MgNi2B2 [I4/mmm]; r2SCAN; conventional cell volume (10 atoms) 97.60 Å³
orthorhombic SnSi4 [Pnma, orthorhombic]; HSE06+D3; conventional cell volume 438.8 Å³; number of formula units Z 4
Li2LuCu2Te4 [C2/m]; r²SCAN+D4; conventional cell volume (18 atoms) 432.5 Å³; volume per atom 24.03 Å³
orthorhombic W2AlB2 [Cmmm, orthorhombic]; r2SCAN; conventional cell volume 110.8 Å³; number of atoms in the cell 10; volume per atom 11.08 Å³
tetragonal AlTaNi2 [P4/mmm, tetragonal]; r2SCAN; conventional cell volume (Z = 1) 51.40 Å³; volume per atom 12.85 Å³
orthorhombic In2Ga2P3As [Cmm2, orthorhombic]; PBEsol; conventional cell volume 372.5 Å³; number of formula units Z 2; volume per atom 23.28 Å³
orthorhombic Ba2P [Pnnm, orthorhombic]; HSE12s; conventional cell volume 277.3 Å³; number of formula units Z 2; volume per atom 46.21 Å³
CaRu2B2 [Fddd]; r2SCAN; conventional cell volume 578.4 Å³; number of atoms in the cell 40
orthorhombic NaCaNbS4 [Pnma, orthorhombic]; r²SCAN+rVV10; conventional cell volume (Z = 4) 725.5 Å³; volume per atom 25.91 Å³
NaV8S10 [Pm]; r2SCAN; conventional cell volume (19 atoms) 329.8 Å³
Ac6CoInGe [Immm]; r2SCAN; conventional cell volume 1304 Å³; number of atoms in the cell 36
A15 V3Ge [Pm-3n]; rev-vdW-DF2; conventional cell volume (Z = 2) 107.4 Å³
Fe2CoSi [Pmmm]; r2SCAN; conventional cell volume 43.88 Å³; number of atoms in the cell 4; volume per atom 10.97 Å³
B2 YMg [Pm-3m]; LDA; conventional cell volume (2 atoms) 50.94 Å³; volume per atom 25.47 Å³
tetragonal Y3Ga [P4/mmm, tetragonal]; LDA; conventional cell volume (Z = 1) 102.5 Å³
tetragonal LuGa2Ge2 [I4/mmm, tetragonal]; r²SCAN+D3(BJ)-ATM; conventional cell volume 196.8 Å³; number of atoms in the cell 10
tetragonal TlInSe2 [I4/mcm]; PET-MAD-S 1.6 (machine-learned potential); conventional cell volume (16 atoms) 462.1 Å³
monoclinic CdZn2S3 [Cc, monoclinic]; r2SCAN; conventional cell volume 511.9 Å³; number of atoms in the cell 24
Sb2Se2S [C2/m]; rev-vdW-DF2; conventional cell volume 260.7 Å³; number of formula units Z 2; volume per atom 26.07 Å³
fcc Ag; r2SCAN; conventional cell volume 69.28 Å³; number of atoms in the cell 4
cubic MgAgZnSi [F-43m, cubic]; SevenNet-l3i5 (machine-learned potential); conventional cell volume 270.5 Å³; number of formula units Z 4
cubic Sc2TiAl [Fm-3m, cubic]; PBEsol; conventional cell volume (Z = 4) 313.7 Å³; volume per atom 19.61 Å³
tetragonal Li6O2ClBr [P4/mmm, tetragonal]; r²SCAN+D4; conventional cell volume (10 atoms) 116.9 Å³
monoclinic Bi4In4Se8TeS3 [Pm, monoclinic]; PET-MAD-S 1.6+D3(BJ) (machine-learned potential); conventional cell volume 539.7 Å³; number of formula units Z 1